At the r2SCAN meta-GGA level, Zr2ON2 (space group P1) shows a C44 of 101 GPa, a C55 of 97.0 GPa, a C66 of 96.5 GPa, a C14 of 1.5 GPa, a C15 of 1.9 GPa and a C16 of -0.8 GPa.
At the r2SCAN meta-GGA level, hexacelsian (Al2BaSi2O8) (space group P-3) shows a C15 of -6.7 GPa.
At the r2SCAN meta-GGA level, Y2Ir3CuAl4 (space group P-4m2) shows a C11 of 158 GPa, a C12 of 112 GPa, a C13 of 132 GPa, a C33 of 172 GPa, a C44 of 42.8 GPa and a C66 of 33.9 GPa.
At the r2SCAN meta-GGA level, SnInPtCa (space group Amm2) shows a C44 of 34.0 GPa, a C55 of 44.2 GPa and a C66 of 65.5 GPa.
At the r2SCAN meta-GGA level, CaLa3Y3 (space group P-1) shows a C24 of -2.4 GPa, a C25 of 0.1 GPa, a C26 of -0.8 GPa, a C34 of -1.5 GPa, a C35 of -0.9 GPa and a C36 of 1.2 GPa.
According to r²SCAN+rVV10, ZrMnBa2Te5 (space group Cmc21) has a C44 of 13.5 GPa, a C55 of 27.7 GPa and a C66 of 21.5 GPa.
At the r2SCAN meta-GGA level, TiY5P6 (space group C2/m) shows a C11 of 181 GPa, a C12 of 46.3 GPa, a C13 of 59.5 GPa, a C22 of 182 GPa, a C23 of 60.1 GPa and a C33 of 168 GPa.
According to r²SCAN+rVV10, MgCaSrAs2 (space group Cmc21) has a C44 of 29.6 GPa, a C55 of 39.6 GPa and a C66 of 44.7 GPa.
According to r²SCAN+U, Mo4Co5Na2O16Cl4 (space group P-1) has a C24 of 0.1 GPa, a C25 of -2.8 GPa, a C26 of 3.1 GPa, a C34 of -3.5 GPa, a C35 of -4.4 GPa and a C36 of -1.7 GPa.
According to r²SCAN+rVV10, C15H10ClNO2 (space group P-1) has a C44 of 6.5 GPa, a C55 of 2.1 GPa, a C66 of 3.9 GPa, a C14 of -0.2 GPa, a C15 of 2.1 GPa and a C16 of -1.2 GPa.
According to r²SCAN+rVV10, AgBa2As (space group Fm-3m) has a C11 of 72.0 GPa, a C12 of 19.4 GPa and a C44 of 20.9 GPa.
At the r2SCAN meta-GGA level, CaHfAs2O8 (space group C2/m) shows a C11 of 79.2 GPa, a C12 of 51.8 GPa, a C13 of 29.2 GPa, a C22 of 207 GPa, a C23 of 50.8 GPa and a C33 of 101 GPa.
According to r2SCAN meta-GGA, LaSrSi2 (space group Cmcm) has a C44 of 28.8 GPa, a C55 of 62.1 GPa and a C66 of 39.2 GPa.
At the r2SCAN meta-GGA level, In3Mg2 (space group R-3m) shows a C11 of 58.6 GPa, a C12 of 30.7 GPa, a C13 of 42.4 GPa, a C33 of 70.2 GPa, a C44 of 23.2 GPa and a C14 of 0.4 GPa.
At the r²SCAN+rVV10 level, GeIrSe4 (space group C2/m) shows a C46 of -11.2 GPa.
At the r²SCAN and HSE06 level, Lu2Cu2O5 (space group Pna21) shows a C11 of 240 GPa, a C12 of 79.3 GPa, a C13 of 117 GPa, a C22 of 212 GPa, a C23 of 89.7 GPa and a C33 of 247 GPa.
According to r2SCAN meta-GGA, Ni3Ca2Sr2C5 (space group C2/m) has a C46 of 0.2 GPa.
At the r2SCAN meta-GGA level, WZnCa2N4 (space group Pmn21) (remark: elastically unstable) shows a C11 of 164 GPa, a C12 of 73.5 GPa, a C13 of 72.9 GPa, a C22 of 171 GPa, a C23 of 99.8 GPa and a C33 of 135 GPa.
According to r2SCAN meta-GGA, ZrNi2Al3 (space group P6/mmm) has a C11 of 263 GPa, a C12 of 86.9 GPa, a C13 of 80.0 GPa, a C33 of 315 GPa and a C44 of 108 GPa.
At the r2SCAN meta-GGA level, RhSi4As4 (space group P1) shows a C11 of 148 GPa, a C12 of 65.7 GPa, a C13 of 58.7 GPa, a C22 of 152 GPa, a C23 of 57.5 GPa and a C33 of 155 GPa.
According to r²SCAN+U+rVV10, CH2CoO3 (space group R-3) has a C15 of 1.3 GPa.
According to r2SCAN meta-GGA, In4MgCaS8 (space group R3m) has a C11 of 101 GPa, a C12 of 57.0 GPa, a C13 of 47.5 GPa, a C33 of 96.4 GPa, a C44 of 14.6 GPa and a C14 of 10.2 GPa.
According to r2SCAN meta-GGA, ZrPdBa2O6 (space group Fm-3m) has a C11 of 321 GPa, a C12 of 86.9 GPa and a C44 of 88.3 GPa.
According to r2SCAN meta-GGA, AgSc2S (space group Cmcm) has a C44 of 49.8 GPa and a C55 of 63.1 GPa.
At the r2SCAN meta-GGA level, Ga2Pt2PdY (space group P-3m1) shows a C11 of 254 GPa, a C12 of 129 GPa, a C13 of 99.2 GPa, a C33 of 138 GPa, a C44 of 48.3 GPa and a C14 of 17.9 GPa.
According to r2SCAN meta-GGA, β-CaB4O7 has a C11 of 286 GPa, a C12 of 59.8 GPa, a C13 of 44.5 GPa, a C22 of 340 GPa, a C23 of 43.3 GPa and a C33 of 384 GPa.
At the r2SCAN meta-GGA level, ZnCo2MnN (space group P4/mmm) shows a C11 of 349 GPa, a C12 of 120 GPa, a C13 of 78.1 GPa, a C33 of 355 GPa, a C44 of 63.7 GPa and a C66 of 75.0 GPa.
According to r²SCAN+rVV10, CaSr2P2 (space group Cmc21) has a C11 of 85.7 GPa, a C12 of 27.7 GPa, a C13 of 28.5 GPa, a C22 of 69.2 GPa, a C23 of 29.7 GPa and a C33 of 52.3 GPa.
According to r²SCAN+rVV10, Ca5Al2Sb6 (space group Pbam) has a C44 of 26.2 GPa, a C55 of 21.7 GPa and a C66 of 31.7 GPa.
At the r2SCAN meta-GGA level, ZnRh2Ca2 (space group C2/c) shows a C44 of 28.9 GPa, a C55 of 37.7 GPa, a C66 of 22.6 GPa, a C15 of -15.3 GPa, a C25 of 3.1 GPa and a C35 of -5.3 GPa.
At the r2SCAN meta-GGA level, Pd2NbTa (space group P4/mmm) shows a C11 of 257 GPa, a C12 of 226 GPa, a C13 of 154 GPa, a C33 of 338 GPa, a C44 of 118 GPa and a C66 of 136 GPa.
According to r2SCAN meta-GGA, Ca4SiP4 (space group P42/nmc) has a C11 of 112 GPa, a C12 of 38.9 GPa, a C13 of 36.5 GPa, a C33 of 92.4 GPa, a C44 of 35.8 GPa and a C66 of 47.5 GPa.